## CsNa2AsO4 (I-42m, no. 121)
optB88-vdW results
electron effective mass: 0.44 electron masses

## BaGe(AsO4)2 (C2/m, no. 12)
r2SCAN results
electron effective mass: 0.48 electron masses

## AgCuFeO4 (C2/m, no. 12)
r2SCAN+U results
electron effective mass: 3.10 electron masses

## HgZnS2 (R3m, no. 160)
PBEsol results
electron effective mass: 0.06 electron masses

## Cd2MnBr6 (P-31m, no. 162)
r2SCAN+U+rVV10 results
electron effective mass: 0.33 electron masses

## BaReH9 (P63/mmc)
r2SCAN results
electron effective mass: 1.50 electron masses

## monosodium phosphate (NaH2PO4) (P2_1/c, no. 14)
r2SCAN results
electron effective mass: 0.52 electron masses

## ZnTeI (C2/m, no. 12)
r2SCAN+rVV10 results
electron effective mass: 0.40 electron masses

## KGaTe2 (Cccm, no. 66)
HSE06 results
electron effective mass: 0.91 electron masses

## ScTeI (Pmmn, no. 59)
r2SCAN+rVV10 results
electron effective mass: 0.96 electron masses

## Na2FeSe2 (Ibam, no. 72)
r2SCAN results
electron effective mass: 3.80 electron masses

## PbPdF4 (I4/mcm, no. 140)
r2SCAN results
electron effective mass: 1.40 electron masses

## YAuSnTe3 (P2_1/m, no. 11)
r2SCAN+rVV10 results
electron effective mass: 0.39 electron masses

## Sc2WH6 (Fm-3m, no. 225)
r2SCAN results
electron effective mass: 0.66 electron masses

## CdZn2Te3 (C2221)
PBEsol results
electron effective mass: 0.07 electron masses

## TlRuTeO6 (P312, no. 149)
r2SCAN results
electron effective mass: 2.80 electron masses

## CaCdPH (R-3m, no. 166)
rev-vdW-DF2 results
electron effective mass: 0.52 electron masses

## CsInBr3 (Imm2)
PBEsol+D3(BJ) results
electron effective mass: 1.15 electron masses

## RuSeS (P2_13, no. 198)
r2SCAN results
electron effective mass: 0.37 electron masses

## Sr2ZnRuO5 (Cmc2_1, no. 36)
r2SCAN results
electron effective mass: 17.00 electron masses

## C2H12N12O4 (C2/c, no. 15), at 1 GPa
rVV10 results
electron effective mass: 8.68 electron masses

## C13H14N2O6 (P1, no. 1)
r2SCAN+rVV10 results
electron effective mass: 7.50 electron masses

## Rb4HClBr2 (P2/m, no. 10)
r2SCAN results
remark: doubtful
electron effective mass: 1.36 electron masses

## Cd2HgSSe2 (Cmc2_1, no. 36)
r2SCAN results
electron effective mass: 0.07 electron masses